Calculated properties

| Formula | Symmetry | Functional | ⟨m_h*⟩ parallel to the layers (r²SCAN) [m₀] |
|---|---|---|---|
| C2H | R-3m | derived from a calculation of effective masses (r2SCAN on HSE06+D3's structure, without spin-orbit coupling) | 0.48 |